r2SCAN meta-GGA run on Zn4Sr3Ge4 [Immm] finished: unscreened Drude plasma energy = 3.05 eV, lowest of the three principal unscreened plasma energies = 1.20 eV, position of the lowest plasmon resonance = 12.62 eV, solar energy absorption of an opaque layer = 54 %, T_lum (film thickness 10 nm) = 23 %, spectral width of the hyperbolic regime = 0.27 eV
r²SCAN+rVV10 run on Ag2Ba2Br [R-3m] finished: unscreened Drude plasma energy = 3.21 eV, lowest of the three principal unscreened plasma energies = 2.13 eV, Q_LSP (−ε′/ε″) at 633 nm = 0.25, solar energy absorption of an opaque layer = 56 %, T_lum (film thickness 10 nm) = 51 %, spectral width of the hyperbolic regime = 0.00 eV
r2SCAN meta-GGA run on WTmC2 [Pnma] finished: unscreened Drude plasma energy = 3.37 eV, lowest of the three principal unscreened plasma energies = 2.55 eV, solar energy absorption of an opaque layer = 50 %, T_lum (film thickness 10 nm) = 26 %, mean imaginary part of the interband dielectric function from 800 to 2500 nm = 25
r2SCAN meta-GGA run on Ga8PdZr2 [P4/mmm] finished: unscreened Drude plasma energy = 4.97 eV, lowest of the three principal unscreened plasma energies = 3.39 eV, position of the lowest plasmon resonance = 14.90 eV, Q_LSP (−ε′/ε″) at 633 nm = 0.13, solar energy absorption of an opaque layer = 34 %, T_lum (film thickness 10 nm) = 20 %
r2SCAN meta-GGA run on SnAg5Ca6 [Immm] finished: unscreened Drude plasma energy = 4.09 eV, lowest of the three principal unscreened plasma energies = 3.83 eV, position of the lowest plasmon resonance = 10.38 eV, Q_LSP (−ε′/ε″) at 633 nm = 0.93, solar energy absorption of an opaque layer = 34 %, T_lum (film thickness 10 nm) = 48 %
r2SCAN meta-GGA run on Pt8Zn2Si [C2/m] finished: unscreened Drude plasma energy = 4.27 eV, lowest of the three principal unscreened plasma energies = 3.58 eV, Q_LSP (−ε′/ε″) at 633 nm = 0.29, solar energy absorption of an opaque layer = 34 %, T_lum (film thickness 10 nm) = 21 %, spectral width of the hyperbolic regime = 0.00 eV
r2SCAN meta-GGA run on Al4PdIrSr2 [Amm2] finished: unscreened Drude plasma energy = 4.01 eV, lowest of the three principal unscreened plasma energies = 2.87 eV, position of the lowest plasmon resonance = 13.32 eV, Q_LSP (−ε′/ε″) at 633 nm = 0.64, solar energy absorption of an opaque layer = 41 %, T_lum (film thickness 10 nm) = 47 %
r2SCAN meta-GGA run on ZrIr4Zn2Ga [P4/mmm] finished: unscreened Drude plasma energy = 4.88 eV, lowest of the three principal unscreened plasma energies = 4.72 eV, position of the lowest plasmon resonance = 19.90 eV, solar energy absorption of an opaque layer = 48 %, T_lum (film thickness 10 nm) = 21 %, spectral width of the hyperbolic regime = 0.00 eV